Computed values

Within r2SCAN, cubic zirconium tantalum carbide Zr3Ta3C (Fd-3m, no. 227) is found to have a G-modulus of 42 GPa and a Young's modulus of 116 GPa.

monolayer HfSe2 on Sc(0001) was studied in r²SCAN+rVV10 with HSE06 band edges (remark: the sheet didn't stay whole; this method failed a lab check: a barrier's change between two contacts, against spectra), where its electron Schottky barrier equals 0.150 eV and its hole Schottky barrier equals 0.986 eV.